Simulation summary

- monoclinic IrSrO4 (#15): MACE-MPA-0 (machine-learned potential) cell volume V (24 atoms) 369.0 Å³
- rhombohedral Sn2MgCa2Li2Te6 (#160): r²SCAN+rVV10 cell volume V (hexagonal axes, 39 atoms) 1126 Å³
- FePt2Ag (P4/mmm): r2SCAN cell volume V (Z = 1) 60.40 Å³
- rhombohedral AgCo3Nb2 (#166): MACE-MPA-0 (machine-learned potential) cell volume V (hexagonal axes) 253.1 Å³, number of formula units Z 3, volume per atom 14.06 Å³
- trigonal Y3P2Bi (#164): r2SCAN cell volume V (12 atoms) 305.5 Å³, volume per atom 25.46 Å³
- cubic CuRuP (#216): PET-OMAD-S (machine-learned potential) cell volume V 157.8 Å³, number of atoms in the cell 12
- L12 Ni3Ge: LDA cell volume V 42.47 Å³, number of atoms in the cell 4
- orthorhombic RuNiF7 (#74): r²SCAN+U cell volume V 517.0 Å³, number of atoms in the cell 36
- monoclinic CdMg2Se3 (#9): MACE-MPA-0+D3(BJ) (machine-learned potential) cell volume V 646.6 Å³, number of formula units Z 4
- monoclinic NpCa5N5 (#12): r2SCAN cell volume V 353.5 Å³, number of atoms in the cell 22
- monoclinic CdHCl3 (#4): r²SCAN+rVV10 cell volume V 226.7 Å³, number of atoms in the cell 10
- trigonal AlZr3CN (#164): PET-OMAD-S (machine-learned potential) cell volume V 181.5 Å³, number of atoms in the cell 12
- monoclinic V2TiTe6 (#12): r²SCAN+rVV10 cell volume V 473.0 Å³, number of atoms in the cell 18, volume per atom 26.28 Å³
- orthorhombic Mo2HfTaP4 (#25): LDA cell volume V (Z = 1) 120.4 Å³, volume per atom 15.05 Å³
- cubic InAu6O8 (#225): vdW-DF3-opt1 cell volume V (60 atoms) 991.5 Å³
- monoclinic TiNiCu2O4 (#10): r²SCAN+U cell volume V (8 atoms) 89.68 Å³
- Na2Be4CP2 (I4/mmm): r²SCAN+rVV10 cell volume V (18 atoms) 220.9 Å³
- monoclinic Al2InAsSb2 (#8): PET-OMAD-S (machine-learned potential) cell volume V 341.9 Å³, number of formula units Z 2
- PdBi2 (Fm-3m): r2SCAN cell volume V 315.2 Å³, number of formula units Z 4
- tetragonal Pb2ZnTi (#123): WC cell volume V 86.24 Å³, number of formula units Z 1, volume per atom 21.56 Å³
- FeZnPBr (R3m): rev-vdW-DF2 (remark: not the ground state) cell volume V (hexagonal axes) 210.2 Å³, number of atoms in the cell 12
- CuNiTe2O8 (P21/c): HSE06 cell volume V (Z = 2) 265.0 Å³, volume per atom 11.04 Å³
- Hf2Ta2Al3 (P6/mmm): r2SCAN cell volume V 124.0 Å³, number of atoms in the cell 7
- monoclinic SiWO5 (#15): PBEsol cell volume V 359.0 Å³, number of atoms in the cell 28, volume per atom 12.82 Å³